When Ag4Si (space group No. 65) is calculated with optPBE-vdW, the volume of the conventional unit cell is 186.2 Å³ and the number of formula units Z is 2.

We ran PBEsol on In8Al (space group No. 139) and found that its volume of the conventional unit cell (18 atoms) is 443.5 Å³ and its volume per atom is 24.64 Å³.

We ran ADP (force field) on Nb (space group No. 225) and found that its volume of the conventional unit cell (4 atoms) is 69.18 Å³.

When WSeBr3 (space group No. 12) is calculated with r2SCAN+rVV10, the volume of the conventional unit cell (Z = 4) is 534.4 Å³.

We ran r2SCAN on Fr4Na4TeSe3 (space group No. 107) and found that its volume of the conventional unit cell (24 atoms) is 880.7 Å³.

When Sc2NiIn2Sn4 (space group No. 65) is calculated with r2SCAN, the volume of the conventional unit cell is 399.2 Å³ and the number of atoms in the cell is 18.

We ran rev-vdW-DF2 on ZrMoTe4 (space group No. 187) and found that its volume of the conventional unit cell is 165.2 Å³ and its number of formula units Z is 1.

We ran PBEsol on CoPt2In3 (space group No. 164) and found that its volume of the conventional unit cell is 100.6 Å³ and its number of atoms in the cell is 6.